DFT results

1. trigonal Cs<sub>3</sub>Ag<sub>2</sub>YF<sub>9</sub> (P-3m1): r2SCAN ρλ product along the least favorable axis 373 ×10⁻¹⁶ Ω m², current spin polarization -100 %
2. monoclinic Pr<sub>4</sub>Pd<sub>10</sub>In<sub>21</sub> (C2/m): r2SCAN ρλ product along the least favorable axis 64.7 ×10⁻¹⁶ Ω m²
3. orthorhombic MgCu<sub>2</sub>Zn<sub>6</sub> (Immm): r2SCAN ρλ product along the least favorable axis 10.4 ×10⁻¹⁶ Ω m²
4. hexagonal Ti<sub>6</sub>CoTe<sub>2</sub> (P-62m): r2SCAN ρλ product along the least favorable axis 59.7 ×10⁻¹⁶ Ω m²
5. Y5Ir2Bi (I4/mcm): r2SCAN ρλ product along the least favorable axis 26.7 ×10⁻¹⁶ Ω m², current spin polarization -18 %
6. rhombohedral YTi<sub>2</sub>Zn<sub>9</sub> (R-3m): r2SCAN ρλ product along the least favorable axis 20.5 ×10⁻¹⁶ Ω m², current spin polarization -18 %
7. hexagonal Mg<sub>4</sub>Pt<sub>2</sub>InGa (P-6m2): r2SCAN ρλ product along the least favorable axis 25.6 ×10⁻¹⁶ Ω m²
8. tetragonal Ta<sub>4</sub>Mo<sub>3</sub>Mn (P4/mmm): r2SCAN ρλ product along the least favorable axis 13.5 ×10⁻¹⁶ Ω m²
9. triclinic Nb<sub>2</sub>VSe<sub>6</sub> (P-1): r2SCAN+rVV10 ρλ product along the least favorable axis 700 ×10⁻¹⁶ Ω m²
10. hexagonal Y<sub>3</sub>Mg<sub>3</sub>PdZn<sub>2</sub> (P-62m): r2SCAN ρλ product along the least favorable axis 18.9 ×10⁻¹⁶ Ω m²
11. Ni2AgAl3 (P4/mmm): r2SCAN ρλ product along the least favorable axis 10.2 ×10⁻¹⁶ Ω m²
12. orthorhombic Ca<sub>2</sub>Au<sub>3</sub>Si (Pmm2): r2SCAN ρλ product along the least favorable axis 17.5 ×10⁻¹⁶ Ω m²
13. orthorhombic Hf<sub>4</sub>GeN<sub>2</sub> (Cmcm): r2SCAN ρλ product along the least favorable axis 29.6 ×10⁻¹⁶ Ω m²
14. orthorhombic VRu<sub>3</sub>P<sub>2</sub> (Pmc2<sub>1</sub>): r2SCAN ρλ product along the least favorable axis 86.0 ×10⁻¹⁶ Ω m²
15. tetragonal ScAg<sub>4</sub>Zn<sub>5</sub> (P4/mmm): r2SCAN ρλ product along the least favorable axis 13.5 ×10⁻¹⁶ Ω m²
16. tetragonal TaRh<sub>6</sub>Sn (P4/mmm): r2SCAN ρλ product along the least favorable axis 15.3 ×10⁻¹⁶ Ω m²